tetragonal terbium orthophosphate
functional: r2SCAN0
unit cell volume: 286.1 Å³
number of atoms in the cell: 24

InAlSb2 (P-4m2)
functional: vdW-DF-cx
volume of the unit cell: 130.1 Å³
number of formula units Z: 1

ZrNb2N3 (I4/mmm)
functional: PBE
conventional cell volume: 135.2 Å³
number of formula units Z: 2
volume per atom: 11.27 Å³

CaCu2Si (R-3m)
functional: optB86b-vdW
unit cell volume (hexagonal axes, Z = 3): 212.5 Å³

GdIrIn (P-62m)
functional: r2SCAN
conventional cell volume: 194.0 Å³
number of atoms in the cell: 9

VRuSi (I4mm)
functional: PET-OMat-S (machine-learned potential)
unit cell volume: 77.57 Å³
number of atoms in the cell: 6

D019 YMg3 (P6_3/mmc)
functional: revTPSS
unit cell volume (Z = 2): 197.8 Å³

chromium aluminum carbide (R3m)
functional: HISS
volume of the conventional unit cell (hexagonal axes, 12 atoms): 126.4 Å³
volume per atom: 10.53 Å³

LiBe2AlS4 (I-4)
functional: r2SCAN
cell volume (16 atoms): 266.9 Å³
volume per atom: 16.68 Å³

Au4In2SnBi3Sb2 (I-42m)
functional: PET-MAD-S 1.6 (machine-learned potential)
unit-cell volume: 640.6 Å³
number of formula units Z: 2

IrAl3 (Pm-3m)
functional: r2SCAN+rVV10
unit-cell volume (Z = 1): 56.57 Å³
volume per atom: 14.14 Å³

MgZn7O8 (C2/m)
functional: PET-OMAD-S (machine-learned potential)
cell volume: 309.4 Å³
number of formula units Z: 2

In3Ga2As2Sb3 (C2)
functional: PET-MAD-S 1.6 (machine-learned potential)
cell volume: 595.3 Å³
number of atoms in the cell: 20

HfVSnS6 (Cm)
functional: r2SCAN+D3(BJ)
unit cell volume (Z = 2): 382.0 Å³
volume per atom: 21.22 Å³

Pt2IrNiSi4 (Pm)
functional: PBE
unit cell volume (Z = 1): 115.2 Å³
volume per atom: 14.41 Å³

PtAl3 (P4/mmm)
functional: PET-OMat-S (machine-learned potential)
conventional cell volume: 62.25 Å³
number of formula units Z: 1

Th4Pt2Cd3 (Cmmm)
functional: PBEsol
conventional cell volume: 463.1 Å³
number of atoms in the cell: 18
volume per atom: 25.73 Å³

platinum diselenide (P6_3/m)
functional: HSE06
cell volume: 391.1 Å³
number of formula units Z: 6

antifluorite potassium telluride
functional: PBEsol
unit cell volume: 531.3 Å³
number of formula units Z: 4

InGa3P2Bi2 (Amm2)
functional: r2SCAN
unit cell volume (16 atoms): 433.9 Å³
volume per atom: 27.12 Å³

Cr2F5 (C2/m)
functional: r2SCAN+U
cell volume (28 atoms): 404.3 Å³

In3Ga3NPSb4 (Pmm2)
functional: PET-OMat-S (machine-learned potential)
cell volume: 330.5 Å³
number of atoms in the cell: 12
volume per atom: 27.54 Å³

MgAuSn2 (Cmcm)
functional: r2SCAN
cell volume: 372.5 Å³
number of atoms in the cell: 16

FrCuThTe3 (Cmcm)
functional: r2SCAN+rVV10
cell volume V: 883.7 Å³
number of atoms in the cell: 24